At the derived from HSE06, and from the study of self-trapping (r2SCAN+rVV10, with the carrier's self-interaction removed) level, CdCON2H4Cl2 [#2] shows a calculated band gap minus the self-trapped hole level depth of 3.14 eV.